Computed values

bismuth molybdenum nitride (BiMoN$_3$) (No. 26)
functional: hybrid DFT (HSE06)
cell volume V: 141.6 Å³
number of atoms in the cell: 10
volume per atom: 14.16 Å³

intermetallic Rh$_3$Ni$_3$Cu$_2$Al$_8$ (No. 123)
functional: DFT (PBEsol)
cell volume V (16 atoms): 201.2 Å³

intermetallic CoFe (No. 74)
functional: DFT (PBE)
cell volume V (Z = 8): 182.5 Å³

monoclinic iron monogermanide
functional: DFT (PBE)
cell volume V (16 atoms): 221.6 Å³
volume per atom: 13.85 Å³

B1 zinc monoxide
functional: PBE+D3(BJ)
cell volume V: 79.15 Å³
number of formula units Z: 4

intermetallic GdRhAl (No. 62)
functional: DFT (PBE)
cell volume V: 235.6 Å³
number of formula units Z: 4

intermetallic SrMgHg$_2$In$_2$ (No. 164)
functional: PET-OMat-S (machine-learned potential)
cell volume V (Z = 1): 164.9 Å³
volume per atom: 27.48 Å³

intermetallic Ba$_3$Sr (No. 187)
functional: DFT (PBEsol)
cell volume V: 225.8 Å³
number of atoms in the cell: 4